Calculated properties

Crystal; Space group; System; Method; Result
C14H20O2; P21/c; -; HSE06; computed bandgap 2.97 eV
AlTaO₄; #12; at T = 300 K; r²SCAN; "ω at 50% κ_ph accumulation 65 cm^-1; ω at 90% κ_ph accumulation 160 cm^-1"
KCd₃Cl₇·4H₂O; #11; -; r2SCAN+rVV10 shifted to the HSE06 gap; "n_∞ 1.72; optical dielectric constant 2.95; real refractive index (589 nm) 1.74; birefringence Δn at long wavelengths 0.044; double refraction for 589 nm light 0.047; ν_d 41"
MgGa₄Sn; #2; 119Sn Mössbauer spectrum; r²SCAN; "Sn isomer shift relative to CaSnO₃ or SnO₂ 2.61 mm/s; quadrupole splitting (QS) at the Sn site 0.62 mm/s; electric field gradient V_zz at Sn -7.02 ×10²¹ V/m²; Sn quadrupolar asymmetry parameter η_Q 0.63"
AgSb(PO₄)₂; #147; positive charge carriers (holes); r2SCAN with spin–orbit coupling; "thermoelectric power at room temperature and a carrier density of 1e+18 cm⁻³ 669 uV/K; thermoelectric power at room temperature and a carrier density of 1e+19 cm⁻³ 471 uV/K; thermoelectric power at room temperature and a carrier density of 1e+20 cm⁻³ 276 uV/K; thermoelectric power at room temperature and a carrier density of 1e+21 cm⁻³ 108 uV/K"
Ca₂Ni₁₂As₇; #174; -; r²SCAN; electronic density of states at the Fermi level N(E_F) 0.71 per eV per atom
Y(CO₃)₂; #122; -; r²SCAN; "N_4d(E_F) of Y in states/(eV·Y atom) 0.15; N_2p(E_F) of C in states/(eV·C atom) 0.006; N_2p(E_F) of O in states/(eV·O atom) 0.97"
Sr₂Pd₄ZnSn₃; #115; -; r²SCAN; "Re(ε) at 633 nm -8.3; imaginary part of the dielectric constant at a wavelength of 633 nm 9.6"